Calculated properties

PBEsol predicts that Sr3HgF8 in Pm-3m has a direction-averaged optical dielectric constant of 2.569, a mean linear expansion coefficient α at 300 K of 20.16 ppm/°C, a Grüneisen coefficient at a temperature of 300 K of 1.981, a constant-pressure heat capacity at 300 K of 283.3 J/(mol K), a S at 298.15 K of 351.5 J/(mol K) and a static refractive index n(0) averaged over directions of 1.603.

PBEsol predicts that YInP2O8 in I-4m2 has a direction-averaged optical dielectric constant of 3.447, a mean linear expansion coefficient α at 300 K of 5.640 ppm/°C, a linear thermal expansion coefficient perpendicular to the c axis at 300 K of 5.956 ppm/°C, a c-axis coefficient of thermal expansion (CTE) at 300 K of 5.009 ppm/°C, a Grüneisen coefficient at a temperature of 300 K of 0.956 and a constant-pressure heat capacity at 300 K of 203.4 J/(mol K).

PBEsol predicts that AlInV2O8 in C2/m has a direction-averaged optical dielectric constant of 4.178, a mean linear expansion coefficient α at 300 K of 5.153 ppm/°C, a Grüneisen coefficient at a temperature of 300 K of 0.576, a constant-pressure heat capacity at 300 K of 214.6 J/(mol K), a S at 298.15 K of 203.2 J/(mol K) and a static refractive index n(0) averaged over directions of 2.044.